r2SCAN+U shifted to the HSE06 gap gives Sr2NiTeO6 (I4/m) a zero-frequency electronic refractive index of 1.95, an electronic part of the relative permittivity (ε$_{el}$) of 3.80, a refractive index at 589 nm of 1.99, a long-wavelength refractive-index anisotropy of 0.014, an optical anisotropy Δn (589 nm) of 0.015 and an Abbe number (ν$_{d}$) of 33. r2SCAN shifted to the HSE06 gap gives monoclinic rubidium strontium cerium oxide Rb$_{2}$SrCeO$_{4}$ (No. 10) a zero-frequency electronic refractive index of 1.84, an electronic part of the relative permittivity (ε$_{el}$) of 3.37, a refractive index at 589 nm of 1.88, a long-wavelength refractive-index anisotropy of 0.130, an optical anisotropy Δn (589 nm) of 0.144 and an Abbe number (ν$_{d}$) of 30. r2SCAN+U shifted to the HSE06 gap gives Na3Sc3VO8 (R-3m) a zero-frequency electronic refractive index of 1.88, an electronic part of the relative permittivity (ε$_{el}$) of 3.55, a refractive index at 589 nm of 1.93, a long-wavelength refractive-index anisotropy of 0.156, an optical anisotropy Δn (589 nm) of 0.170 and an Abbe number (ν$_{d}$) of 28. Measurements on GeSe2 (phase not stated) find a refractive index of 2.65 (at 589 nm, least principal value). r2SCAN+rVV10 shifted to the HSE06 gap gives cristobalite-like GeSe$_{2}$ (No. 122) a zero-frequency electronic refractive index of 2.67, an electronic part of the relative permittivity (ε$_{el}$) of 7.14, a refractive index at 589 nm of 2.94, a long-wavelength refractive-index anisotropy of 0.075, an optical anisotropy Δn (589 nm) of 0.049 and an E$_{onset}$ (direct absorption, α = 1/μm) of 2.85 eV. Measurements on UO2(OH)2 (Pbca) find a refractive index of 1.745 (β, at 589 nm, middle principal value). r2SCAN+rVV10 shifted to the HSE06 gap gives orthorhombic UO$_{2}$(OH)$_{2}$ (No. 61) a zero-frequency electronic refractive index of 1.81, an electronic part of the relative permittivity (ε$_{el}$) of 3.29, a refractive index at 589 nm of 1.84, a long-wavelength refractive-index anisotropy of 0.181, an optical anisotropy Δn (589 nm) of 0.177 and an Abbe number (ν$_{d}$) of 38. r2SCAN+rVV10 shifted to the HSE06 gap gives triclinic C$_{15}$H$_{15}$Br$_{2}$NO$_{4}$ (No. 2) a zero-frequency electronic refractive index of 1.74, an electronic part of the relative permittivity (ε$_{el}$) of 3.04, a refractive index at 589 nm of 1.79, a long-wavelength refractive-index anisotropy of 0.364, an optical anisotropy Δn (589 nm) of 0.419 and an Abbe number (ν$_{d}$) of 20. r2SCAN shifted to the HSE06 gap predicts that orthorhombic CuCrGeS$_{4}$ (No. 74) has a zero-frequency electronic refractive index of 3.31, an electronic part of the relative permittivity (ε$_{el}$) of 11.0, a refractive index at 589 nm of 3.79, a long-wavelength refractive-index anisotropy of 0.115, an optical anisotropy Δn (589 nm) of 0.213 and an E$_{onset}$ (direct absorption, α = 1/μm) of 0.89 eV. r2SCAN+U shifted to the HSE06 gap predicts that SnVO4 (Cmmm) has a zero-frequency electronic refractive index of 2.24, an electronic part of the relative permittivity (ε$_{el}$) of 5.01, a refractive index at 589 nm of 2.34, a long-wavelength refractive-index anisotropy of 0.219, an optical anisotropy Δn (589 nm) of 0.257 and an Abbe number (ν$_{d}$) of 14. r2SCAN+rVV10 shifted to the HSE06 gap gives CuC4NH3I (P-1) a zero-frequency electronic refractive index of 2.13, an electronic part of the relative permittivity (ε$_{el}$) of 4.53, a refractive index at 589 nm of 2.42, a long-wavelength refractive-index anisotropy of 0.250, an optical anisotropy Δn (589 nm) of 0.298 and an E$_{onset}$ (direct absorption, α = 1/μm) of 2.05 eV. r2SCAN+U shifted to the HSE06 gap predicts that rhombohedral Sr$_{3}$V(BO$_{3}$)$_{3}$ (No. 148) has a zero-frequency electronic refractive index of 1.75, an electronic part of the relative permittivity (ε$_{el}$) of 3.06, a refractive index at 589 nm of 1.77, a long-wavelength refractive-index anisotropy of 0.023, an optical anisotropy Δn (589 nm) of 0.026 and an Abbe number (ν$_{d}$) of 55. r2SCAN+rVV10 shifted to the HSE06 gap predicts that triclinic C$_{18}$H$_{20}$N$_{4}$O$_{8}$ (No. 2) has a zero-frequency electronic refractive index of 1.75, an electronic part of the relative permittivity (ε$_{el}$) of 3.06, a refractive index at 589 nm of 1.80, a long-wavelength refractive-index anisotropy of 0.353, an optical anisotropy Δn (589 nm) of 0.397 and an Abbe number (ν$_{d}$) of 19. r2SCAN shifted to the HSE06 gap predicts that Ca2CuTeO6 (P21/c, #14) has a zero-frequency electronic refractive index of 1.94, an electronic part of the relative permittivity (ε$_{el}$) of 3.77, a refractive index at 589 nm of 1.99, a long-wavelength refractive-index anisotropy of 0.045, an optical anisotropy Δn (589 nm) of 0.055 and an Abbe number (ν$_{d}$) of 25. r2SCAN+rVV10 shifted to the HSE06 gap gives triclinic Co(C$_{4}$H$_{6}$N$_{8}$)(N$_{3}$)$_{2}$ (No. 2) a zero-frequency electronic refractive index of 1.81, an electronic part of the relative permittivity (ε$_{el}$) of 3.27, a refractive index at 589 nm of 1.85, a long-wavelength refractive-index anisotropy of 0.605, an optical anisotropy Δn (589 nm) of 0.659 and an Abbe number (ν$_{d}$) of 28. r2SCAN+rVV10 shifted to the HSE06 gap gives MgTlSb (Pnma) a zero-frequency electronic refractive index of 4.44, an electronic part of the relative permittivity (ε$_{el}$) of 19.7, a refractive index at 589 nm of 5.74, a long-wavelength refractive-index anisotropy of 0.285, an optical anisotropy Δn (589 nm) of 0.451 and an E$_{onset}$ (direct absorption, α = 1/μm) of 1.14 eV. r2SCAN+U+rVV10 shifted to the HSE06 gap predicts that rhombohedral lithium manganese iodide Li$_{2}$Mn$_{3}$I$_{8}$ (No. 166) has a zero-frequency electronic refractive index of 2.08, an electronic part of the relative permittivity (ε$_{el}$) of 4.34, a refractive index at 589 nm of 2.16, a long-wavelength refractive-index anisotropy of 0.000, an optical anisotropy Δn (589 nm) of 0.000 and an Abbe number (ν$_{d}$) of 19. r2SCAN+rVV10 shifted to the HSE06 gap predicts that monoclinic Cs$_{2}$ReI$_{4}$Cl$_{2}$ (No. 12) has a zero-frequency electronic refractive index of 2.09, an electronic part of the relative permittivity (ε$_{el}$) of 4.39, a refractive index at 589 nm of 2.29, a long-wavelength refractive-index anisotropy of 0.200, an optical anisotropy Δn (589 nm) of 0.362 and an E$_{onset}$ (direct absorption, α = 1/μm) of 2.48 eV. r2SCAN shifted to the HSE06 gap + SOC predicts that trigonal rubidium lead arsenide RbPbAs (No. 156) has a zero-frequency electronic refractive index of 3.43, an electronic part of the relative permittivity (ε$_{el}$) of 11.7, a refractive index at 589 nm of 3.41, a long-wavelength refractive-index anisotropy of 0.617, an optical anisotropy Δn (589 nm) of 0.981 and an E$_{onset}$ (direct absorption, α = 1/μm) of 0.52 eV. r2SCAN+rVV10 shifted to the HSE06 gap gives C17H13BrN4O2S (P-1) a zero-frequency electronic refractive index of 1.90, an electronic part of the relative permittivity (ε$_{el}$) of 3.61, a refractive index at 589 nm of 1.98, a long-wavelength refractive-index anisotropy of 0.527, an optical anisotropy Δn (589 nm) of 0.642 and an Abbe number (ν$_{d}$) of 13. r2SCAN shifted to the HSE06 gap predicts that monoclinic RbVO(P$_{2}$O$_{7}$) (No. 14) has a zero-frequency electronic refractive index of 1.76, an electronic part of the relative permittivity (ε$_{el}$) of 3.08, a refractive index at 589 nm of 1.81, a long-wavelength refractive-index anisotropy of 0.084, an optical anisotropy Δn (589 nm) of 0.106 and an Abbe number (ν$_{d}$) of 17. r2SCAN shifted to the HSE06 gap gives monoclinic barium iridium fluoride Ba$_{2}$IrF$_{8}$ (No. 12) a zero-frequency electronic refractive index of 1.55, an electronic part of the relative permittivity (ε$_{el}$) of 2.40, a refractive index at 589 nm of 1.57, a long-wavelength refractive-index anisotropy of 0.055, an optical anisotropy Δn (589 nm) of 0.070 and an E$_{onset}$ (direct absorption, α = 1/μm) of 3.28 eV. r2SCAN+rVV10 shifted to the HSE06 gap predicts that orthorhombic rubidium niobium palladium sulfide Rb$_{2}$NbPdS$_{4}$ (No. 70) has a zero-frequency electronic refractive index of 2.82, an electronic part of the relative permittivity (ε$_{el}$) of 7.94, a refractive index at 589 nm of 1.73, a long-wavelength refractive-index anisotropy of 0.410, an optical anisotropy Δn (589 nm) of 0.931 and an E$_{onset}$ (direct absorption, α = 1/μm) of 1.25 eV. r2SCAN+rVV10 shifted to the HSE06 gap gives monoclinic Dy(NO$_{3}$)$_{3}$ (No. 14) a zero-frequency electronic refractive index of 1.70, an electronic part of the relative permittivity (ε$_{el}$) of 2.88, a refractive index at 589 nm of 1.72, a long-wavelength refractive-index anisotropy of 0.125, an optical anisotropy Δn (589 nm) of 0.133 and an Abbe number (ν$_{d}$) of 39. r2SCAN+rVV10 shifted to the HSE06 gap gives monoclinic thallium samarium neptunium sulfide Tl$_{2}$Sm$_{2}$NpS$_{6}$ (No. 12) a zero-frequency electronic refractive index of 2.42, an electronic part of the relative permittivity (ε$_{el}$) of 5.86, a refractive index at 589 nm of 2.58, a long-wavelength refractive-index anisotropy of 0.072, an optical anisotropy Δn (589 nm) of 0.111 and an E$_{onset}$ (direct absorption, α = 1/μm) of 2.57 eV. r2SCAN+rVV10 shifted to the HSE06 gap predicts that triclinic AuTeCl$_{7}$ (No. 2) has a zero-frequency electronic refractive index of 2.09, an electronic part of the relative permittivity (ε$_{el}$) of 4.35, a refractive index at 589 nm of 2.20, a long-wavelength refractive-index anisotropy of 0.306, an optical anisotropy Δn (589 nm) of 0.408 and an Abbe number (ν$_{d}$) of 10. r2SCAN+rVV10 shifted to the HSE06 gap predicts that orthorhombic CH$_{5}$NTeZn (No. 61) has a zero-frequency electronic refractive index of 2.10, an electronic part of the relative permittivity (ε$_{el}$) of 4.43, a refractive index at 589 nm of 2.20, a long-wavelength refractive-index anisotropy of 0.153, an optical anisotropy Δn (589 nm) of 0.194 and an Abbe number (ν$_{d}$) of 15. r2SCAN shifted to the HSE06 gap gives PuTaO4 (P2/c) a zero-frequency electronic refractive index of 2.12, an electronic part of the relative permittivity (ε$_{el}$) of 4.48, a refractive index at 589 nm of 2.17, a long-wavelength refractive-index anisotropy of 0.154, an optical anisotropy Δn (589 nm) of 0.182 and an Abbe number (ν$_{d}$) of 24. r2SCAN shifted to the HSE06 gap gives 2H-AuAlO$_{2}$ (No. 194) a zero-frequency electronic refractive index of 2.66, an electronic part of the relative permittivity (ε$_{el}$) of 7.07, a refractive index at 589 nm of 3.00, a long-wavelength refractive-index anisotropy of 0.522, an optical anisotropy Δn (589 nm) of 0.878 and an E$_{onset}$ (direct absorption, α = 1/μm) of 2.64 eV. r2SCAN shifted to the HSE06 gap predicts that Sm2ZrS5 (Pnma) has a zero-frequency electronic refractive index of 2.81, an electronic part of the relative permittivity (ε$_{el}$) of 7.89, a refractive index at 589 nm of 3.07, a long-wavelength refractive-index anisotropy of 0.082, an optical anisotropy Δn (589 nm) of 0.136 and an E$_{onset}$ (direct absorption, α = 1/μm) of 2.45 eV. r2SCAN shifted to the HSE06 gap gives triclinic BaRuO$_{4}$Cl (No. 2) a zero-frequency electronic refractive index of 1.99, an electronic part of the relative permittivity (ε$_{el}$) of 3.97, a refractive index at 589 nm of 1.84, a long-wavelength refractive-index anisotropy of 0.128, an optical anisotropy Δn (589 nm) of 0.388 and an E$_{onset}$ (direct absorption, α = 1/μm) of 1.62 eV. r2SCAN+U+rVV10 shifted to the HSE06 gap predicts that Rb2SrMnBr6 (Fm-3m) has a zero-frequency electronic refractive index of 1.74, an electronic part of the relative permittivity (ε$_{el}$) of 3.04, a refractive index at 589 nm of 1.78, an Abbe number (ν$_{d}$) of 32, an E$_{onset}$ (direct absorption, α = 1/μm) of 5.07 eV and a calculated E$_{onset}$ − E$_{g}$ of 0.15 eV. r2SCAN+rVV10 shifted to the HSE06 gap gives monoclinic potassium lead bismuth selenide KPbBiSe$_{3}$ (No. 11) a zero-frequency electronic refractive index of 3.27, an electronic part of the relative permittivity (ε$_{el}$) of 10.7, a refractive index at 589 nm of 4.18, a long-wavelength refractive-index anisotropy of 0.204, an optical anisotropy Δn (589 nm) of 0.625 and an E$_{onset}$ (direct absorption, α = 1/μm) of 1.82 eV. r2SCAN+rVV10 shifted to the HSE06 gap predicts that triclinic silver mercury neptunium oxide AgHg$_{2}$NpO$_{6}$ (No. 2) has a zero-frequency electronic refractive index of 2.40, an electronic part of the relative permittivity (ε$_{el}$) of 5.78, a refractive index at 589 nm of 2.54, a long-wavelength refractive-index anisotropy of 0.364, an optical anisotropy Δn (589 nm) of 0.465 and an E$_{onset}$ (direct absorption, α = 1/μm) of 1.87 eV.